Calculated properties

Task: estimate the PET-MAD, harmonic (on a structure that the potential relaxed and DFT didn't) result for Ba₂TeBr₂ (P3̄m1) (element: Ba).
Answer: ratio of the lowest phonon gap's upper edge to its lower (1 if there is no gap) by a learned potential 1, zero-point energy by a learned potential 15.4 meV per atom, vibrational entropy at 298 K by a learned potential 249.0 J/(mol K), harmonic heat capacity at 298 K by a learned potential 123.0 J/(mol K), mean frequency of Ba's vibrations by a learned potential 77 cm⁻¹ and root-mean-square displacement of Ba along one axis at 298 K by a learned potential 0.129 Å

Q: What does r2SCAN, harmonic give for LuNiGa4 (Cmcm) (element: Ni)?
A: The ratio of the lowest phonon gap's upper edge to its lower (1 if there is no gap) by r2SCAN is 1, the zero-point energy by r2SCAN is 27.2 meV per atom, the vibrational entropy at 298 K by r2SCAN is 221.4 J/(mol K), the mean frequency of Ni's vibrations by r2SCAN is 197 cm⁻¹, the mean force constant of Ni by r2SCAN is 149 N/m and the root-mean-square displacement of Ni along one axis at 0 K by r2SCAN is 0.042 Å.

Task: estimate the a learned potential, quasi-harmonic to first order, at constant pressure, on a structure that the potential relaxed and DFT didn't result for Zr₅NiSb₃ (P6₃/mcm).
Answer: heat capacity at constant pressure at 300 K by a learned potential 216.9 J/(mol K)

Q: What does harmonic phonons (r2SCAN+U, with PBE+U's Born charges) give for NiAs2O6 (P-31m)?
A: The mean phonon frequency by r2SCAN+U is 450 cm⁻¹, the top of the phonon spectrum by r2SCAN+U is 788 cm⁻¹, the zero-point energy by r2SCAN+U is 83.7 meV per atom and the harmonic heat capacity at 298 K by r2SCAN+U is 151.2 J/(mol K).

Q: What does PBEsol, harmonic give for NdZn₂ (Imma)?
A: The vibrational entropy at 298 K by PBEsol is 124.2 J/(mol K), the lowest phonon among the waves that double the cell (negative if imaginary) by PBEsol is 44 cm⁻¹, the highest phonon at Γ without the LO shift by PBEsol is 188 cm⁻¹, the mean phonon frequency by PBEsol is 117 cm⁻¹, the zero-point energy by PBEsol is 21.8 meV per atom and the ratio of the lowest phonon gap's upper edge to its lower (1 if there is no gap) by PBEsol is 1.

Task: estimate the PBEsol result for hexagonal close-packed rhenium (Re) (under 2 GPa).
Answer: entropy at 298.15 K 36.27 J/(mol K)
Experiment gives Re (hcp, P63/mmc) at ambient pressure a standard entropy of 37.2 J/(mol K) (298 K, marked uncertain).

Q: What does PET-MAD corrected by r2SCAN, by thermodynamic integration give for Zr2Cu6P5 (R-3m)?
A: The melting point is 1516 K, the heat of fusion by a potential corrected by DFT is 269 kJ/mol and the change of volume on melting by a potential corrected by DFT is 3.3 %.

Task: estimate the a learned potential, harmonic, on a structure that the potential relaxed and DFT didn't result for Ca₄SnW₂O₁₂ (R3̄).
Answer: ratio of the lowest phonon gap's upper edge to its lower (1 if there is no gap) by a learned potential 1.11, zero-point energy by a learned potential 66.1 meV per atom and vibrational entropy at 298 K by a learned potential 388 J/(mol K)

Task: estimate the PET-OMAD-S (machine-learned potential) result for matlockite-type BaFBr (P4/nmm).
Answer: lowest optical phonon at the zone centre (negative if imaginary) 70.80 cm⁻¹, mean linear thermal expansion coefficient at 300 K 25.08 10⁻⁶/K, mean Grüneisen parameter at 300 K 1.849, heat capacity at constant pressure at 300 K 74.85 J/(mol K) and entropy at 298.15 K 121.35 J/(mol K)

Q: What does PET-OMAD, quasi-harmonic to first order, at constant pressure (on a structure that the potential relaxed and DFT didn't) give for W₂ReSi₂ (P4/mbm)?
A: The heat capacity at constant pressure at 300 K by a learned potential is 110.0 J/(mol K).

Q: What does PBEsol, quasi-harmonic to first order, at constant pressure, with the electrons' part, if any give for GdCo₂B₆ (Immm)?
A: The heat capacity at constant pressure at 300 K by PBEsol is 153.0 J/(mol K).

Q: What does PET-OMAD, quasi-harmonic to first order, at constant pressure (on a structure that the potential relaxed and DFT didn't) give for BeSi₂As₂ (I4₁/amd)?
A: The heat capacity at constant pressure at 300 K by a learned potential is 102.5 J/(mol K).